formula, symmetry, functional, cell volume V (hexagonal axes) [Å³], number of formula units Z
La2AgC, "R-3m, #166", mBEEF, 297.3, 3